[GGA-PBEsol] Cr1 Ni6 Pd1 (P4/mmm, tetragonal): lattice constant a = 3.524 Å, lattice constant c = 7.070 Å, density = 9.654 g/cm³, mean distance to the nearest neighbour = 2.445 Å
[SevenNet-l3i5 (machine-learned potential)] Co2 Nb1 Si2 (I4/mmm, tetragonal): lowest optical phonon at the zone centre (negative if imaginary) = 156.2 cm⁻¹
[r2SCAN+rVV10] P63/mmc Nd(0001) on I41/a CaZnF4(101), fit 2: shortest distance across = 2.32 Å, interface dipole = 0.180 eV
[r²SCAN] Br7 Cu7 P12 S9 (P63mc, hexagonal): bulk over shear modulus = 2.00, longitudinal sound speed = 3.49 km/s, transverse sound speed = 1.91 km/s, mean sound speed = 2.13 km/s, Debye temperature = 224 K, minimum lattice thermal conductivity = 0.51 W/(m K)
[r2SCAN+rVV10] La6 P3 Se2 Te1 (C2/m, monoclinic): shear modulus = 41.4 GPa, Young's modulus = 105 GPa, Poisson ratio = 0.26, density = 5.83 g/cm³, hydrostatic bulk modulus = 73.6 GPa, universal anisotropy index = 1.5
[r2SCAN+rVV10] Al1 Sc1 Se5 Zn2(11-20) surface (R3m, rhombohedral): surface energy = 0.68 J/m²
[r2SCAN+rVV10] Mo1 Se4 Te2 W2 (P-6m2, hexagonal): electron density of states mass = 2.1 m_e, effective density of conduction states at 300 K = 7.8e+19 per cm³, distance to the next conduction band = 0.00 eV, hole mass = 1.1 m_e, hole density of states mass = 3.0 m_e, effective density of valence states at 300 K = 1.3e+20 per cm³
[r²SCAN] Au2 Ga2 Hf1 Zr1 (P-6m2, hexagonal): mean Bader charge (Hf) = 1.60 e, mean Bader charge (Zr) = 1.72 e, mean Bader charge (Au) = -1.48 e, mean Bader charge (Ga) = -0.18 e
[r2SCAN+U] Cs1 Lu1 Mn1 O3 (Cmcm, orthorhombic): distance to the next valence band of its spin = 0.00 eV
[r2SCAN+rVV10] Ba1 F1 Ge1 In1 (P4/nmm, tetragonal), at 300 kelvin (remark: metallic, and in good metals electrons carry most of the heat; the lattice part leaves out scattering by electrons, so may be too high): lattice thermal conductivity = 3.2 W/(m K), isotopically pure lattice thermal conductivity = 3.2 W/(m K), lattice thermal conductivity in 100 nm grains = 2.3 W/(m K), lattice thermal diffusivity = 1.9 mm²/s, isochoric heat capacity = 1.68 MJ/(m³ K), heat capacity weighted anharmonic linewidth percent of frequency = 2.2
[r²SCAN] TiSb2 (Pnma): interband ε2 (3 eV) = 30, interband ε2 (5 eV) = 11
[r2SCAN with HSE06 band edges] Sc2S3 (P-1), Zr on Sc's site, site 2i at 0.33 0.84 0.48 (remark: further charges may be stable): unpaired electrons (charge +1) = 0.00, unpaired electrons (charge 0) = 1
[r2SCAN+rVV10] non-crystalline Hf0.67Y0.19Zr0.14O0.818N0.725 (remark: a learned potential made the glass; this method failed its lab check; its conductivities tend to be low): Allen-Feldman thermal conductivity (600 K) = 0.943 W/(m K)
[r2SCAN+rVV10] non-crystalline 67La2O3–16.5Y2O3–16.5BaO (mol%) (remark: a learned potential made the glass): density = 5.91 g/cm³
[r²SCAN] V12Sn3P (Pmmm): field gradient Vzz (P) = -2.37 ×10²¹ V/m², field gradient's asymmetry (P) = 0.35
[r2SCAN+rVV10] In2 S2 Se1 (I41md, tetragonal): shear modulus = 12.4 GPa, Young's modulus = 31.0 GPa, Poisson ratio = 0.25, density = 4.10 g/cm³, hydrostatic bulk modulus = 20.4 GPa, universal anisotropy index = 0.77
[r²SCAN] F1 Mo1 O2 (P4/mmm, tetragonal): least plasma energy over polarisations = 0.15 eV, ratio of the second-greatest to the greatest of the three principal plasma energies = 1, share of sunlight that a flat surface absorbs = 42 %, transmittance of daylight through a film 200 nm thick = 32 %, plasmonic quality −ε1/ε2 at 555 nm = 0.00, reflectance at 555 nm = 31 %
[SevenNet-0 (machine-learned potential)] Bi1 Hf1 Mg2 O6 (R3, rhombohedral): elastic constant C44 = 63.98 GPa, Poisson's ratio (Hill average) = 0.287, longitudinal speed of sound in a polycrystal = 5.411 km/s, transverse speed of sound in a polycrystal = 2.959 km/s, elastic Debye temperature = 424.5 K
[r²SCAN] Al1 Cu5 Zn4 (P4/mmm, tetragonal): calculated band gap = 0.00 eV
[r²SCAN] Mg1 Ni4 P3 (P4/mmm, tetragonal): mean Bader charge (Mg) = 1.68 e, mean Bader charge (Ni) = 0.05 e, mean Bader charge (P) = -0.63 e
[r2SCAN+SOC] O10 Sc2 Se3 (P21/c, monoclinic), conduction electrons (remark: The electrons are so heavy that they may hop rather than move in bands, which the calculation assumes): Seebeck coefficient at 900 K (doping 1e+18 per cm³) = -777 μV/K, Seebeck coefficient at 900 K (doping 1e+19 per cm³) = -578 μV/K, Seebeck coefficient at 900 K (doping 1e+20 per cm³) = -380 μV/K, Seebeck coefficient at 900 K (doping 1e+21 per cm³) = -178 μV/K
[r2SCAN+SOC] F6 Rb1 Rh1 Sr1 (P312, trigonal): volume = 17.3 Å³ per atom
[HSE] yttrium vanadate (Cmcm, orthorhombic), O_{i} (remark: further charges may be stable): transition level above valence band (+2/+1) = 0.80 eV, transition level below conduction band (+2/+1) = 4.08 eV, transition level above valence band (+1/0) = 1.58 eV, transition level below conduction band (+1/0) = 3.30 eV, transition level above valence band (0/-2) = 3.16 eV, transition level below conduction band (0/-2) = 1.72 eV
[r2SCAN+rVV10] Cs4 Pm3 S8 Y1 (R-3m, rhombohedral): energy above hull = 5 meV/atom, density = 4.55 g/cm³
[HSE] Hf2 N4 Nb1 V1 (Cm, monoclinic): density of states within about 0.2 eV of the Fermi level = 0.155 states/eV per atom
[r²SCAN] Sr2CaTeO6 (P21/c), (010) surface, ending in O over O and SrO: filled surface states above valence top = 0.65 eV, empty surface states below conduction bottom = 0.62 eV, tensile surface stress averaged over directions = -0.6 N/m
[r²SCAN] Mn3 Ta1 V2 (P4/mmm, tetragonal), neutral B_{i}, 24-atom host supercell: density of states within about 0.4 eV of the Fermi level = 0.460 states/eV per atom
[r2SCAN with HSE06's shift] non-crystalline Sb47Ge18S35 (remark: a learned potential made the glass; this method failed a lab check: Tauc gap, between like materials): calculated Tauc gap = 0.578 eV
[GGA-PBEsol] Fe1 Ga3 Sc3 Sn2(10-10) surface (P-62m, hexagonal), 18.0 Å thick film: work function = 3.86 eV
[r²SCAN] Ru2 Sn1 Ta1(112) surface (I4/mmm, tetragonal): work function = 4.35 eV
[r²SCAN] RbSmP4O12 (C2/c): shear modulus = 30.1 GPa, Young's modulus = 70.3 GPa, Poisson ratio = 0.17, density = 3.70 g/cm³, hydrostatic bulk modulus = 34.1 GPa, universal anisotropy index = 0.56
[r2SCAN+D3(BJ)] divanadium pentasulfide (P21/m, monoclinic), -0.5% (001) biaxial strain: lowest optical phonon at the zone centre (negative if imaginary) = 76.97 cm⁻¹